DFT results

crystal; symmetry; system; functional; remark; result
La8Cu2Ag; C2/m; -; r²SCAN; -; "shortest distance from La to its first shell of neighbours 2.834 Å; longest distance from La to its first shell of neighbours 3.866 Å"
cubic Zr₃HfO; Pm3̄m, cubic; -; r²SCAN; -; "shear modulus 73 GPa; Young's modulus 186 GPa"
cubic Sc2O3; Ia-3; N on O's site next to Zr on Sc's site; r²SCAN; "N_O–Zr_Sc(+5) has rearranged away from the named sites; N_O–Zr_Sc(+5) may not be converged"; metastable transition level above valence band (+5/+4) 0.40 eV
Co7Ni; Fm-3m; -; r²SCAN; -; magnetic moment 1.71 μB/atom
tetragonal BaMoO₄ (barium molybdate); I4₁/amd, tetragonal; (101) face, terminated by O over Mo, O and 2 O; r²SCAN; -; outer atoms move out from slab middle (O) -0.16 Å
Na3WO4Cl; P4/nmm; -; r²SCAN; -; "bulk over shear modulus 1.66; longitudinal sound speed 4.27 km/s; transverse sound speed 2.47 km/s; mean sound speed 2.74 km/s; Debye temperature 321 K; minimum lattice thermal conductivity 0.79 W/(m K)"
monoclinic GaZn₄Sr₂; P2₁/m, monoclinic; -; r²SCAN; -; "mean Bader basin volume (Sr) 20.0 Å³; mean Bader basin volume (Zn) 22.2 Å³; mean Bader basin volume (Ga) 27.9 Å³"
P-62m TaN(11-20) on P63/mmc BaAgSb(11-20); -; -; r2SCAN+rVV10 with HSE06 band edges; this method failed a lab check: a barrier's change between two metals on one substrate; electron barrier 0.52 eV
VMnP; Pnma; -; r²SCAN; -; formation energy -0.75 eV/atom
Zr2Fe2Ga; P4/mbm; -; r²SCAN; metallic, and in good metals electrons carry most of the heat; "bulk over shear modulus 2.64; longitudinal sound speed 4.89 km/s; transverse sound speed 2.45 km/s; mean sound speed 2.75 km/s; Debye temperature 320 K; minimum lattice thermal conductivity 0.83 W/(m K)"
sulvanite copper niobium selenide; P4̄3m, cubic; -; rev-vdW-DF2; -; formation energy -0.48 eV/atom
monoclinic Cs₂As₂H₅; Cc, monoclinic; -; HSE; -; theoretical band gap 0.00 eV
amorphous Hf-Al-Si-O-N (cation ratio Hf:Al:Si = 69:26:5, N/(N+O) = 0.3); -; -; r2SCAN+rVV10; a learned potential made the glass; "density 8.136 g/cm³; Young's modulus 153.173 GPa; mean coordination of the cations 5.554; mean bond length 2.052 Å; formation energy -2.934 eV/atom"
cubic TiCuPbH₆; F4̄3m, cubic; -; AM05; -; magnetic moment 0.06 μB/atom
orthorhombic GaAcLa₂N₄; Cmcm, orthorhombic; -; HSE; -; "theoretical least direct gap 1.61 eV; theoretical band gap with spin-orbit coupling 1.13 eV; theoretical least direct gap with spin-orbit coupling 1.57 eV"
tetragonal Mg₂SiSe₄ (123) surface; I4̄, tetragonal; -; r2SCAN+rVV10; -; surface energy 0.70 J/m2